NbWO5 in C2/m; r2SCAN+U; total magnetic moment per formula unit 0.00 μB
thallium gallium diselenide (TlGaSe₂) in I4/mcm; r2SCAN meta-GGA; total spin moment 0.00 μB/formula unit
I₄Nb₂S₃ in C2; r2SCAN+D4; total spin moment per formula unit 0.00 μB
C₃GaNSi₃ in Pm; r2SCAN meta-GGA; net moment per formula unit 0.00 μB